Crystal; Functional; Remark; φBn [eV]; φBp [eV]
Pm-3m ScPt3(110) on R-3m CuCrO2(01-12); r2SCAN+rVV10 with HSE06 band edges; this method failed a lab check: a barrier's change between two metals on one substrate; 1.67; 1.59
Pnma Pt₂Ge₃(100)/P6₃/mmc Sc₂O₂S(0001) interface; r2SCAN+rVV10 with HSE06 band edges; this method failed a lab check: a barrier's change between two metals on one substrate; 1.39; 1.85